| formula | method | remark | Allen-Feldman thermal conductivity at 300 K [W/(m K)] | thermal diffusivity at 300 K [mm²/s] |
|---|---|---|---|---|
| amorphous Sb8Te82Se10 | r2SCAN+rVV10 | a learned potential made the glass; this method failed its lab check; its conductivities tend to be low | 0.150 | 0.131 |
| amorphous Si61Zr21Ge18 oxide | r2SCAN+rVV10 | a learned potential made the glass; this method failed its lab check; its conductivities tend to be low | 0.666 | 0.364 |
| amorphous (SiO2)0.621(K2O)0.13(MgO)0.249 | r2SCAN+rVV10 | a learned potential made the glass; this method failed its lab check; its conductivities tend to be low | 0.739 | 0.398 |
| an amorphous solid of 11.0% Si, 89.0% Te by atoms | r2SCAN+rVV10 | a learned potential made the glass; this method failed its lab check; its conductivities tend to be low | 0.128 | 0.117 |
| amorphous (Al2O3)0.37(SiO2)0.63 | r2SCAN+rVV10 | a learned potential made the glass; this method failed its lab check; its conductivities tend to be low | 1.06 | 0.518 |
| amorphous C59H20Si11O10 at 2.711 g/cm³ | r2SCAN+rVV10 | a learned potential made the glass; the glass is under strong stress; this method failed its lab check; its conductivities tend to be low | 1.31 | 0.629 |
| amorphous Zr0.53Hf0.32Si0.15O1.042N0.639 | r2SCAN+rVV10 | a learned potential made the glass; this method failed its lab check; its conductivities tend to be low | 0.854 | 0.359 |
| amorphous Si63H19N18 (2.310 g/cc) | r2SCAN+rVV10 | a learned potential made the glass; this method failed its lab check; its conductivities tend to be low | 0.688 | 0.383 |